First-principles data

1. RbAm(NH₂)₃ (#15): r2SCAN net spin moment 0.00 μ_B/atom
2. Fe2NiAl3 (P4/mmm), on the lattice of Fe2IrAl3: PBEsol net spin moment 0.15 μ_B/atom
3. Nb₂NiSe₂S₄ (#12): r2SCAN+rVV10 absolute value of the nuclear quadrupole coupling constant of niobium 31.8 MHz, highest-frequency Nb NQR line 4.91 MHz, EFG V_zz (Se) -4.06 ×10²¹ V/m², asymmetry parameter η of the Se EFG tensor 0.81
4. Cr2Rh5Pt (I4/mmm): PBEsol+DMFT largest long-lived d-shell local moment in the paramagnetic state 1.916 μ_B, instantaneous d-shell moment (maximum over sites) 2.755 μ_B, quasiparticle mass enhancement factor m*/m_b 2.777
5. Na₄Fe₂O₅ (#14), (001) slab, 2 Na termination above 2 O, from the bulk band edges: HSE06 surface IP 4.63 eV
6. ordered W₀.₅Mo₀.₅Se₂ (#6): rev-vdW-DF2 volume 20.6 Å³ per atom
7. CaMgCu2P2 (P-3m1): r2SCAN elastic stiffness C11 210 GPa, elastic stiffness C12 67.2 GPa, elastic stiffness C13 40.5 GPa, elastic stiffness C33 105 GPa, elastic stiffness C44 33.2 GPa, elastic stiffness C14 17.2 GPa
8. AgFeP₂O₇ (#14): r2SCAN+U effective mass m_n* for electrons 12° away from [101] 46 m_0
9. C₁₁H₁₆Ag₄I₄N₄ (#13): r2SCAN+rVV10 effective mass of electrons along the crystallographic b axis 0.61 m_0, electron effective mass at 4° from the normal to the bc plane 1.9 m_0, conduction-band effective mass at 4° from the c axis 2.7 m_0
10. Mg₇Zr (#139): r2SCAN modulus of rigidity 31.4 GPa, tensile modulus 76.8 GPa, Poisson ratio (ν) 0.22, crystallographic density D_x 2.43 g/cm^3, bulk modulus of elasticity 46.3 GPa, universal anisotropy index (5G_V/G_R + K_V/K_R − 6) 1.6
11. Na2Gd2Ti3O10 (I4/mmm): r2SCAN d ln μ/d ln V of the magnetic moment μ 0.01, bulk modulus of elasticity 135 GPa
12. K4ZnSb2 (R-3m): r2SCAN (remark: doubtful) harmonic mean of the directional hole effective masses 1.742 m_0
13. C₆H₈Cl₂N₄O₈ (#14): r2SCAN+rVV10 electron m* at 3° relative to the a axis 5.5 m_0, electron effective mass in a direction tilted 3 degrees from the perpendicular to the ab plane 46 m_0
14. CuAlGeS4 (I-4), at 600 K: r2SCAN a-axis phonon thermal conductivity κ_ph 4.0 W/(m·K), lattice contribution to the b-axis thermal conductivity 4.0 W/(m·K), κ_L,c 4.2 W/(m·K)
15. ordered LuScS₂Br₁.₅Cl₀.₅ (#42): r2SCANh calculated bandgap energy 3.15 eV
16. TaW₆Mo (#123): r2SCAN resistivity × MFP, worst axis 13.0 ×10⁻¹⁶ Ω m²
17. KTlPb₂Br₆ (#146): r2SCAN+rVV10 ab-plane hole mass 0.46 m_0, c-axis hole mass m_h,c 0.63 m_0
18. ordered Sb₁.₅P₀.₅As₂Ga (#44): optPBE-vdW volume 28.7 Å³ per atom
19. CaZnSbF (#129), (100) slab, CaZnSbF termination above CaZnSbF: r2SCAN E − E_VBM of occupied surface states 0.39 eV, isotropic part of the surface stress tensor (positive for tension) -0.6 N/m
20. CrMoF₅ (#14): r2SCAN+U largest local spin moment inside an integration sphere 3.06 μ_B, energy of the lowest competing magnetic order relative to the lowest altermagnetic order -7.1 meV per magnetic atom
21. Ga3AlP3N (Pmm2): PBEsol D(E) averaged from about 0.2 eV below to about 0.2 eV above E_F 0.016 states/eV per atom
22. Hg₂CdS₃ (#36), holes: HSE06 + SOC thermopower at 900 K for a doping level of 1e+18 cm⁻³ 677 uV/K, thermopower at 900 K for a doping level of 1e+19 cm⁻³ 510 uV/K, thermopower at 900 K for a doping level of 1e+20 cm⁻³ 315 uV/K, thermopower at 900 K for a doping level of 1e+21 cm⁻³ 139 uV/K
23. Ba₃ZnPtO₆ (#167), antisite zinc on the barium sublattice: r2SCAN with HSE06 band edges (remark: further charges may be stable) (+1/0) level relative to the valence band maximum 0.53 eV, (+1/0) level's depth below the conduction band minimum 3.78 eV
24. SrLaO₂ (#141): r2SCAN net spin moment 0.00 μ_B/atom